DFT results

We ran DFT-r2SCAN on CoIr7 in Fm-3m, cubic and found that its plasma frequency is 8.25 eV, its RMS Fermi velocity is 6.81 ×10⁵ m/s, its ρ0 × λ is 5.32 ×10⁻¹⁶ Ω m² and its spin polarization of the current is 1 %.

We ran r2SCAN+U+rVV10 on Mg3VCl8 in R-3m and found that its main component Vzz of the EFG tensor at Mg is 0.24 ×10²¹ V/m², its ηQ(Mg) is 0.12, its magnitude of the Mg quadrupole coupling constant is 1.16 MHz, its highest nuclear quadrupole resonance frequency of magnesium is 0.347 MHz, its main component Vzz of the EFG tensor at V is 0.186 ×10²¹ V/m² and its ηQ(V) is 0.02.

When Pd2AuGa in Fmmm is calculated with DFT-r2SCAN, the interband part of Im ε(ω) at a photon energy of 0.5 eV is 54, the interband part of Im ε(ω) at a photon energy of 0.75 eV is 56, the interband part of Im ε(ω) at a photon energy of 1 eV is 57, the interband part of Im ε(ω) at a photon energy of 1.25 eV is 52, the interband part of Im ε(ω) at a photon energy of 1.5 eV is 35 and the interband part of Im ε(ω) at a photon energy of 2 eV is 25.

When MgZrCu3 in Cmcm, orthorhombic is calculated with DFT-r2SCAN, the optical dielectric constant (real part, 633 nm) is -14 and the Im(ε) at 633 nm is 21.

When ordered Sr0.75Ca0.25S in Cmmm, orthorhombic (temp. 300 K) is calculated with r2SCAN+rVV10, the median phonon MFP for thermal transport is 59 nm, the median group speed of heat-conducting phonon modes is 2.7 km s⁻¹ and the median relaxation time of heat-carrying phonons is 20 ps.

We ran DFT-r2SCAN on SrMg4Ga2 in Cmmm, orthorhombic and found that its CIELAB lightness is 85, its a* is 2, its b* coordinate in CIELAB colour space is 1 and its CIELAB chroma is 2.

We ran DFT-r2SCAN on Li3CmSe3 in R-3 and found that its max. atomic-sphere spin moment ms is 6.75 μ_B.

When PbSn3Te4 in Cmmm, orthorhombic is calculated with r2SCAN+rVV10, the heat of formation is -0.33 eV atom⁻¹.

We ran r2SCAN and r2SCAN+rVV10 on BiSiTe3 in R-3, rhombohedral and found that its highest polar LO phonon frequency is 354 cm-1.

When NbPd14Au in P4/mmm, tetragonal is calculated with DFT-r2SCAN, the atomic volume is 15.2 Å3/atom.

When amorphous Ta76Nb24 oxide is calculated with r2SCAN+rVV10 (remark: a learned potential made the glass), the specific heat capacity in the harmonic approximation at 100 K is 0.140 J g⁻¹ K⁻¹, the specific heat capacity in the harmonic approximation at 150 K is 0.206 J g⁻¹ K⁻¹, the specific heat capacity in the harmonic approximation at 200 K is 0.256 J g⁻¹ K⁻¹, the specific heat capacity in the harmonic approximation at 250 K is 0.294 J g⁻¹ K⁻¹, the specific heat capacity in the harmonic approximation at room temperature is 0.323 J g⁻¹ K⁻¹ and the specific heat capacity in the harmonic approximation at 400 K is 0.361 J g⁻¹ K⁻¹.

We ran HSE06+D3 on LuAlTeS2 in R-3m, rhombohedral and found that its magnetization M is 0.00 μ_B/atom.